Computed values

- Te<sub>4</sub>As<sub>3</sub>PO<sub>2</sub> [Cm]: rVV10 ⟨d⟩ from the O site to its 6 NNs 2.549 Å